CaMg2Bi2 (P-3m1) by DFT (PBEsol) → unit cell volume 147.4 Å³, number of formula units Z 1, volume per atom 29.48 Å³
orthorhombic PrIrPt (Imma) by DFT (r2SCAN) → conventional cell volume (12 atoms) 226.6 Å³
orthorhombic Ba₄CuPdSi₆ (Fmm2) by DFT (r2SCAN) → cell volume (Z = 4) 1225 Å³
NaBa2Fe2N3 (C2/c) by DFT (PBEsol) → unit cell volume 548.9 Å³, number of formula units Z 4, volume per atom 17.15 Å³
cubic Sr₃CaNi (Pm3̄m) by DFT (r2SCAN) → unit cell volume 208.9 Å³, number of formula units Z 1
4H-Ge (P6₃/mmc) by DFT (r2SCAN) → volume of the conventional unit cell 183.0 Å³, number of atoms in the cell 8
orthorhombic In₂TeP (Imma) by PBE+D3(BJ) → volume of the conventional unit cell (16 atoms) 414.2 Å³
rhombohedral Pb₅STe₄ (R3̄m) by MS2 → volume of the unit cell (hexagonal axes) 953.5 Å³, number of formula units Z 3, volume per atom 31.78 Å³
tetragonal NbAs (I4₁md) by WC → cell volume V 138.5 Å³, number of atoms in the cell 8, volume per atom 17.32 Å³
ZrN (P-62m) by DFT (PBEsol) → volume of the unit cell (6 atoms) 77.30 Å³
trigonal Ca(IO₃)₂ (P3̄) by r²SCAN+rVV10 → volume of the conventional unit cell (9 atoms) 131.6 Å³
MgSnO3 (P-31c) by DFT (r2SCAN) → conventional cell volume 228.6 Å³, number of atoms in the cell 20
hexagonal TaN (P6₃/mmc) by DFT (PBEsol) → volume of the unit cell (4 atoms) 42.48 Å³
TaPd2 (Immm) by SCAN+rVV10 → unit cell volume 91.35 Å³, number of formula units Z 2
TaMo5W3 (Imm2) by DFT (PBEsol) → conventional cell volume 281.4 Å³, number of formula units Z 2
tetragonal Au₂ZnSnTe₄ (I4̄) by PET-OMAD-S (machine-learned potential) → volume of the unit cell (16 atoms) 495.4 Å³
Se2Br2 (Aea2) by r²SCAN+rVV10 → unit cell volume (Z = 4) 478.6 Å³
rhombohedral Na₂TiTeO₆ (R3̄) by DFT (r2SCAN) → cell volume (hexagonal axes) 329.7 Å³, number of formula units Z 3
tetragonal TaPd (P4/nmm) by DFT (PBEsol) → volume of the conventional unit cell (Z = 2) 64.44 Å³
tetragonal GeZr₃O₈ (I4/mmm) by MACE-MPA-0 (machine-learned potential) → unit-cell volume (Z = 2) 262.9 Å³
monoclinic K₂NaLiCu₄Se₄ (C2/m) by hybrid DFT (HSE06) → unit-cell volume 514.8 Å³, number of formula units Z 2, volume per atom 21.45 Å³
HgCd3STe3 (P3m1) by Stillinger-Weber (force field) → volume of the unit cell 251.5 Å³, number of atoms in the cell 8
tetragonal Zr₈CuNiGa₂ (P422) by DFT (PBEsol) → unit cell volume (Z = 1) 227.0 Å³, volume per atom 18.91 Å³
trigonal Hf₂N₂Se (P3̄m1) by SevenNet-0 (machine-learned potential) → unit cell volume (Z = 1) 75.44 Å³